First-principles data

Calculations on La$_{6}$InSn$_{2}$ (P$\bar{6}$2m) with r²SCAN yield a net spin moment with SOC of 5.00 μB per formula unit.
Calculations on Ti$_{3}$Ir$_{2}$Au (P4/mmm) with r²SCAN yield a net spin moment with SOC of 1.59 μB per formula unit.
With r²SCAN, we obtain for Y$_{5}$Ir$_{2}$In (I4/mcm) a net spin moment with SOC of 0.42 μB per formula unit.
With r²SCAN, we obtain for Sr2Rh4GeBi3 (P-4m2) a net spin moment with SOC of 0.46 μB per formula unit.
Calculations on Ni$_{7}$Sn (Fm$\bar{3}$m) with r²SCAN yield a net spin moment with SOC of 3.50 μB per formula unit.
Calculations on Sr$_{5}$In$_{2}$Bi (I4/mcm) with r²SCAN yield a net spin moment with SOC of 2.14 μB per formula unit.
Calculations on Am$_{5}$Ta$_{2}$O$_{12}$ (C2/m) with r²SCAN yield a net spin moment with SOC of 30.17 μB per formula unit.
Calculations on BaMgIrAl2 (P4/mmm) with r²SCAN yield a net spin moment with SOC of 0.64 μB per formula unit.
Calculations on Nb3WSe2S6 (Imm2) with r²SCAN+rVV10 yield a net spin moment with SOC of 1.86 μB per formula unit.
Calculations on Ag$_{3}$TeBr$_{2}$Cl$_{6}$ (C2/m) with r²SCAN+rVV10 yield a net spin moment with SOC of 0.35 μB per formula unit.
With r²SCAN, we obtain for K$_{6}$HfF$_{12}$ (R$\bar{3}$) a net spin moment with SOC of 2.00 μB per formula unit.
With r²SCAN, we obtain for Ac5Sn2O12 (C2/m) a net spin moment with SOC of 0.80 μB per formula unit.